DFT results

crystal & symmetry & theory & remark & result \\
\hline
orthorhombic Sr$_2$Ag$_5$Zn$_5$ intermetallic & Pmmm & r²SCAN & - & cell volume V 238.8 Å³; number of atoms in the cell 12 \\
WSi & P4/nmm & rVV10 & - & unit cell volume (Z = 2) 58.03 Å³ \\
WRh3 & P63/mmc & r²SCAN & - & conventional cell volume (Z = 2) 112.3 Å³; volume per atom 14.04 Å³ \\
Gd2Ti2O7 & C2/m & CHGNet 0.3.0 (machine-learned potential) & - & cell volume V (Z = 2) 342.7 Å³ \\
tetragonal Ir$_3$Co$_2$ intermetallic & I4/mmm & r²SCAN & doubtful & cell volume 129.9 Å³; number of formula units Z 2 \\
CoAuCuSn3 & P-3m1 & r²SCAN & - & cell volume (Z = 2) 229.4 Å³ \\
orthorhombic Cu$_3$TeSe$_2$ & Imm2 & r²SCAN & - & unit cell volume 259.3 Å³; number of formula units Z 2; volume per atom 21.61 Å³ \\
orthorhombic MgHgSi$_2$As$_4$ & Fmm2 & PET-OMAD-S (machine-learned potential) & - & cell volume V (32 atoms) 754.9 Å³ \\
LiPbSb & P42/mmc & r²SCAN & - & unit-cell volume (Z = 2) 154.4 Å³; volume per atom 25.74 Å³ \\
tetragonal NaRuO$_4$ (sodium ruthenium oxide) & I4$_1$/a & r²SCAN & - & unit cell volume (Z = 4) 322.3 Å³; volume per atom 13.43 Å³ \\
monoclinic KYbSiS$_4$ & P2$_1$ & BLYP & - & volume of the conventional unit cell 385.1 Å³; number of formula units Z 2 \\
tetragonal LaNi$_2$Si$_2$ (lanthanum nickel silicide) & I4/mmm & r²SCAN & - & cell volume V (Z = 2) 162.8 Å³ \\